Computed values

crystal	space group	case	method	result
rhombohedral intermetallic Sc<sub>2</sub>Zn<sub>16</sub>Ga	R3m	-	r2SCAN	states at the Fermi level 0.19 per eV per atom
triclinic Be<sub>2</sub>LiCsI<sub>3</sub>BrCl<sub>2</sub>	P1	-	r²SCAN, static, by perturbation theory	static d for like polarisations in the best direction 2.21 pm/V; powder's static d 1.40 pm/V
Sc3VFe5	R-3m	u: 6.1, double counting: fixed, bands: pbesol, kelvin: 600	PBEsol+DMFT at 600 K with U = 6.1 eV and a fixed double counting	magnetic ions' share of the states at the poorer edge of the gap by DMFT, taken as 0 if there is no gap or a wide band sets it 0.00 %
orthorhombic intermetallic LaAu<sub>6</sub>In	Pmm2	-	r2SCAN	permittivity at 633 nm (ε1) -14; permittivity at 633 nm (ε2) 14